Computed values

Crystal & Space group & Theory & Remark & Result \\
\hline
Tl$_3$SbS$_3$ & #160 & r2SCAN+SOC & The undoped crystal's own electrons and holes change the coefficient by 10 μV/K or more up to 10¹⁸ per cm³ at 900 K, and the second set's often at heavier doping and lower temperature too. Those values hang on the gap, and on giving electrons and holes the same relaxation time. r2SCAN usually makes a gap too narrow. HSE06 gives these bands a gap of 1.58 eV & undoped Seebeck coefficient at 900 K -360 μV/K \\
AgZnInSe$_3$ & #8 & r2SCAN+SOC & The undoped crystal's own electrons and holes change the coefficient by 10 μV/K or more up to 10¹⁹ per cm³ at 600 K and up to 10¹⁹ at 900 K, and the second set's often at heavier doping and lower temperature too. Those values, of which some even have their sign reversed, hang on the gap, and on giving electrons and holes the same relaxation time. r2SCAN usually makes a gap too narrow. HSE06 gives these bands a gap of 0.93 eV & S (undoped, highest-σ direction, 300 K) -235 μV/K; S (undoped, highest-σ direction, 600 K) -77 μV/K; S (undoped, highest-σ direction, 900 K) -29 μV/K; zero-doping Seebeck coefficient at 300 K in the second most conductive principal direction -593 μV/K; zero-doping Seebeck coefficient at 600 K in the second most conductive principal direction -306 μV/K; zero-doping Seebeck coefficient at 900 K in the second most conductive principal direction -224 μV/K \\
La$_2$Zn$_6$Ge$_3$ & #189 & HSE06+SOC & - & undoped Seebeck coefficient at 300 K -35 μV/K; undoped Seebeck coefficient at 600 K -44 μV/K; undoped Seebeck coefficient at 900 K -35 μV/K \\
CsCuZrSe$_3$ & #63 & HSE06+SOC & - & intrinsic Seebeck coefficient along the c axis at 600 K 843 μV/K; intrinsic Seebeck coefficient along the c axis at 900 K 602 μV/K \\
BaMg2Sb2 & P-3m1 & r2SCAN+SOC & The undoped crystal's own electrons and holes change the coefficient by 10 μV/K or more up to 10¹⁸ per cm³ at 900 K, and the second set's often at heavier doping and lower temperature too. Those values hang on the gap, and on giving electrons and holes the same relaxation time. r2SCAN usually makes a gap too narrow. HSE06 gives these bands a gap of 1.14 eV & S$_a$ (undoped, 600 K) -286 μV/K; S$_a$ (undoped, 900 K) -234 μV/K; intrinsic Seebeck coefficient along the c axis at 600 K 594 μV/K; intrinsic Seebeck coefficient along the c axis at 900 K 469 μV/K \\
InS & #166 & HSE06+SOC & - & undoped Seebeck coefficient at 900 K -384 μV/K \\
CdAs$_2$ & #98 & r2SCAN+SOC & The undoped crystal's own electrons and holes change the coefficient by 10 μV/K or more up to 10¹⁸ per cm³ at 600 K and up to 10¹⁹ at 900 K, and the second set's often at heavier doping and lower temperature too. Those values, of which some even have their sign reversed, hang on the gap, and on giving electrons and holes the same relaxation time. r2SCAN usually makes a gap too narrow. HSE06 gives these bands a gap of 0.93 eV & undoped Seebeck coefficient at 300 K -453 μV/K; undoped Seebeck coefficient at 600 K -297 μV/K; undoped Seebeck coefficient at 900 K -226 μV/K \\
BaIr$_2$B$_2$ & #139 & HSE06+SOC & - & undoped Seebeck coefficient at 300 K 3 μV/K; undoped Seebeck coefficient at 600 K 7 μV/K; undoped Seebeck coefficient at 900 K 8 μV/K \\
Hg2CdTe2S & Cmc21 & r2SCAN+SOC & The undoped crystal's own electrons and holes change the coefficient by 10 μV/K or more up to 10¹⁸ per cm³ at 300 K, up to 10¹⁹ at 600 K and up to 10²⁰ at 900 K, and the second set's often at heavier doping and lower temperature too. Those values, of which some even have their sign reversed, hang on the gap, and on giving electrons and holes the same relaxation time. r2SCAN usually makes a gap too narrow. HSE06 gives these bands a gap of 0.47 eV & undoped Seebeck coefficient at 300 K -151 μV/K; undoped Seebeck coefficient at 600 K -113 μV/K; undoped Seebeck coefficient at 900 K -102 μV/K \\
Zr$_3$Al$_4$C$_6$ & #166 & r2SCAN+SOC & The undoped crystal's own electrons and holes change the coefficient by 10 μV/K or more up to 10²¹ per cm³ at 300 K, up to 10²¹ at 600 K and up to 10²¹ at 900 K, and the second set's often at heavier doping and lower temperature too. Those values hang on the overlap, and on giving electrons and holes the same relaxation time. r2SCAN can close a real gap. HSE06 gives these bands no gap & S$_a$ (undoped, 300 K) 2 μV/K; S$_a$ (undoped, 900 K) 4 μV/K; intrinsic Seebeck coefficient along the c axis at 300 K 4 μV/K \\
stannite Cu2HgSiTe4 & I-42m & HSE06+SOC & - & undoped Seebeck coefficient at 600 K -248 μV/K; undoped Seebeck coefficient at 900 K -182 μV/K \\
Cu$_2$CdSiTe$_2$S$_2$ & #42 & HSE06+SOC & - & S$_a$ (undoped, 900 K) -28 μV/K; Seebeck coefficient along b at zero doping and T = 600 K -823 μV/K; Seebeck coefficient along b at zero doping and T = 900 K -602 μV/K; intrinsic Seebeck coefficient along the c axis at 600 K -919 μV/K; intrinsic Seebeck coefficient along the c axis at 900 K -648 μV/K \\